Crystal	Space group	Method	Result
orthorhombic barium aluminate	Ama2	r2SCAN	barium phonon band centre 94 cm-1; aluminum phonon band centre 494 cm-1; oxygen phonon band centre 454 cm-1
monoclinic AgTeO$_{4}$	P2$_{1}$/c	r2SCAN	average phonon frequency 356 cm-1; first-moment Debye temperature 682 K; widest phononic band gap 43 cm-1; E$_{ZPE}$ 66.2 meV atom⁻¹; specific heat c$_{v}$ at 298 K 0.382 J/(g K)
rhombohedral TaBiBa$_{2}$O$_{6}$	-	r2SCAN	barium phonon band centre 92 cm-1; bismuth phonon band centre 104 cm-1; tantalum phonon band centre 173 cm-1; oxygen phonon band centre 332 cm-1
tetragonal EuRu$_{2}$Si$_{2}$ (europium ruthenium silicide)	I4/mmm	r2SCAN	europium phonon band centre 96 cm-1; ruthenium phonon band centre 191 cm-1; silicon phonon band centre 333 cm-1